When CaY₂Pt₃ (P4/mmm, No. 123) is calculated with GGA-PBEsol, the volume of the conventional unit cell is 123.7 Å³ and the number of atoms in the cell is 6.
We ran optB88-vdW on Li₂PtH₆ (Fm3̄m, No. 225) and found that its cell volume (36 atoms) is 299.9 Å³ and its volume per atom is 8.329 Å³.
We ran PET-OMat-S (machine-learned potential) on ordered Hf₀.₅Ti₀.₅Si₂ (Amm2, No. 38) and found that its volume of the unit cell is 184.9 Å³ and its number of atoms in the cell is 12.
We ran GGA-PBEsol on Sc₂GaY₃N₆ (Cm, No. 8) and found that its cell volume (24 atoms) is 308.6 Å³.
When Hf₃Mo₂WC₃N₃ (P31m, No. 157) is calculated with MACE-MPA-0 (machine-learned potential), the cell volume V is 135.8 Å³ and the number of atoms in the cell is 12.
We ran GGA-PBEsol on K₂PdBr₄ (P4/mmm, No. 123) and found that its volume of the conventional unit cell (Z = 1) is 231.9 Å³.
When Ti₆PdIn (Pm3̄, No. 200) is calculated with HISS, the unit cell volume is 134.0 Å³ and the number of atoms in the cell is 8.
We ran HSE on MgSe2 (Pnnm) and found that its unit cell volume (6 atoms) is 138.3 Å³.